SevenNet-l3i5+D3(BJ) (machine-learned potential) gives w-BN (space group P63mc) a unit cell volume of 23.51 Å³ and a number of formula units Z of 2. PBE+rVV10L predicts that cubic perovskite lead(II) zirconate has a conventional cell volume of 72.65 Å³ and a number of atoms in the cell of 5. PET-MAD-S 1.6 (machine-learned potential) gives orthorhombic barium metatitanate a cell volume of 130.2 Å³ and a number of formula units Z of 2. DFT (r2SCAN) predicts that PdCu<sub>2</sub>Sn<sub>2</sub> (space group P-6m2, hexagonal) has a unit cell volume (5 atoms) of 89.92 Å³. DFT (PBEsol) predicts that Sr3WN3 (space group P63/m) has a cell volume V (Z = 2) of 283.1 Å³. DFT (PBEsol) gives NbRhCo<sub>3</sub>Ni (space group R3m, rhombohedral) a unit-cell volume (hexagonal axes, Z = 3) of 214.8 Å³. PET-OMAD-S (machine-learned potential) gives CaZnSn (space group P4/nmm, tetragonal) a unit-cell volume (6 atoms) of 142.3 Å³ and a volume per atom of 23.72 Å³. r2SCAN+U gives PbCo<sub>2</sub>(AsO<sub>4</sub>)<sub>2</sub> (space group R-3, rhombohedral) a cell volume (hexagonal axes) of 481.3 Å³, a number of atoms in the cell of 39 and a volume per atom of 12.34 Å³. DFT (r2SCAN) gives VMoC (space group Pmn2<sub>1</sub>, orthorhombic) a cell volume V of 69.36 Å³, a number of atoms in the cell of 6 and a volume per atom of 11.56 Å³. SevenNet-l3i5 (machine-learned potential) predicts that VO2 (space group I4/mmm) has a volume of the unit cell of 283.0 Å³, a number of atoms in the cell of 24 and a volume per atom of 11.79 Å³. DFT (LDA) predicts that PNO<sub>2</sub>Br<sub>6</sub> (space group C2/m, monoclinic) has a unit cell volume (Z = 2) of 448.4 Å³ and a volume per atom of 22.42 Å³. PET-OMAD-S (machine-learned potential) gives LuSeH (space group P-6m2, hexagonal) a volume of the conventional unit cell of 45.07 Å³ and a number of formula units Z of 1. DFT (r2SCAN) predicts that Ba<sub>3</sub>RhO<sub>5</sub> (space group P4/mbm, tetragonal) has a conventional cell volume (Z = 2) of 322.4 Å³. SevenNet-l3i5 (machine-learned potential) predicts that Pt<sub>3</sub>Cu<sub>2</sub>Zn<sub>3</sub> (space group Immm, orthorhombic) has a volume of the unit cell (16 atoms) of 224.1 Å³. hybrid DFT (HSE06) gives YNaSn<sub>2</sub>S<sub>4</sub> (space group P2/m, monoclinic) a volume of the unit cell (Z = 1) of 188.7 Å³. DFT (r2SCAN) predicts that Fr<sub>4</sub>RbHg<sub>3</sub>F<sub>12</sub> (space group Im-3m, cubic) has a cell volume V of 838.8 Å³, a number of atoms in the cell of 40 and a volume per atom of 20.97 Å³. DFT (PBE) gives SiGe (space group P6<sub>3</sub>/mmc, hexagonal) a unit cell volume of 73.33 Å³ and a number of formula units Z of 2. DFT (PBEsol) predicts that FePdPt<sub>2</sub> (space group P4/mmm, tetragonal) has a unit cell volume (4 atoms) of 56.92 Å³ and a volume per atom of 14.23 Å³. DFT (PBE) predicts that hafnium oxysulfide (space group P2<sub>1</sub>3, cubic) has a volume of the unit cell of 186.5 Å³ and a number of atoms in the cell of 12. r2SCAN+rVV10 predicts that BeCd<sub>3</sub>S<sub>2</sub>Se<sub>2</sub> (space group R3m, rhombohedral) has a unit cell volume (hexagonal axes) of 570.7 Å³, a number of formula units Z of 3 and a volume per atom of 23.78 Å³. DFT (r2SCAN) gives Na4Fe3NiAs4 (space group P-42m) a cell volume (Z = 1) of 221.5 Å³. DFT (r2SCAN) predicts that Cu2YMnSe4 (space group I-42m) has a unit-cell volume of 390.0 Å³, a number of formula units Z of 2 and a volume per atom of 24.38 Å³. PBE+D3 gives CdZnSn<sub>2</sub>O<sub>6</sub> (space group R3, rhombohedral) a unit-cell volume (hexagonal axes) of 381.0 Å³, a number of atoms in the cell of 30 and a volume per atom of 12.70 Å³. DFT (PBEsol) gives Li3Fe3PdO8 (space group R-3m) a unit cell volume (hexagonal axes, 45 atoms) of 439.6 Å³ and a volume per atom of 9.769 Å³.